We ran r2SCAN+rVV10 on CoAu2AgIn (P3m1, No. 156) (remark: another spin order may be lower) and found that its total spin moment is 2.00 μB/formula unit.